DFT results

Compound, Space group, Functional, Result
CaB4S7, Pmn21, r²SCAN, conventional cell volume (Z = 2) 379.4 Å³
MnFeB, Pmma, r²SCAN, cell volume V (Z = 6) 172.4 Å³; volume per atom 9.580 Å³
TiRuTaVO8, Imm2, GGA-PBEsol, volume of the conventional unit cell (24 atoms) 253.3 Å³; volume per atom 10.56 Å³
Ba2PdGeSi2, Pmm2, r²SCAN+rVV10, cell volume 155.5 Å³; number of formula units Z 1